DFT results

| formula | symmetry | system | theory | result |
|---|---|---|---|---|
| M'-YTaO4 | P2/c | -1.5% biaxial strain in the (010) plane | r²SCAN | frequency of the lowest Γ-point optical mode (negative values denote imaginary frequencies) 121.9 cm⁻¹; ε∞ (isotropic average) 4.303; n∞ (orientational average) 2.074 |
| HfLa₂MgO₆ | R3̄, rhombohedral | - | PET-OMAD-S+D3(BJ) (machine-learned potential) | frequency of the lowest Γ-point optical mode (negative values denote imaginary frequencies) 79.03 cm⁻¹ |
| Hf₂CdZnMg₂O₈ | Imm2, orthorhombic | - | PBEsol | frequency of the lowest Γ-point optical mode (negative values denote imaginary frequencies) 71.27 cm⁻¹; ε∞ (isotropic average) 4.161; n∞ (orientational average) 2.040 |
| AlK₃P₂ | Ibam, orthorhombic | - | PBEsol | frequency of the lowest Γ-point optical mode (negative values denote imaginary frequencies) 65.59 cm⁻¹ |
| ordered Mg₀.₆Hg₀.₄O | I4/mmm, tetragonal | - | PBEsol | frequency of the lowest Γ-point optical mode (negative values denote imaginary frequencies) 30.08 cm⁻¹ |
| BaLaCuO4 | I4mm | +1% biaxial strain in the (001) plane | MACE-MPA-0 (machine-learned potential) | frequency of the lowest Γ-point optical mode (negative values denote imaginary frequencies) 82.36 cm⁻¹ |
| PtSb₂ | Fm3̄m, cubic | - | rev-vdW-DF2 | frequency of the lowest Γ-point optical mode (negative values denote imaginary frequencies) 107.9 cm⁻¹ |
| Hg₂Mg₂S₃Se | R3m, rhombohedral | -3% biaxial strain in the (11-20) plane, other dimensions held | r²SCAN | frequency of the lowest Γ-point optical mode (negative values denote imaginary frequencies) 14.20 cm⁻¹ |
| defect chalcopyrite Ga₂MnS₄ | - | -3% biaxial strain in the (001) plane | HSE06 | frequency of the lowest Γ-point optical mode (negative values denote imaginary frequencies) 102.8 cm⁻¹ |
| RbMgCl3 | Pm-3m | +1% biaxial strain in the (110) plane, other dimensions held | PBEsol+D3 | frequency of the lowest Γ-point optical mode (negative values denote imaginary frequencies) 78.64 cm⁻¹ |
| CuAl2-type Zr₂Rh | - | - | HISS | frequency of the lowest Γ-point optical mode (negative values denote imaginary frequencies) 102.2 cm⁻¹ |
| Al₂Ga₂As₃Sb | C2, monoclinic | -1% biaxial strain in the (001) plane | PBEsol | frequency of the lowest Γ-point optical mode (negative values denote imaginary frequencies) 69.67 cm⁻¹ |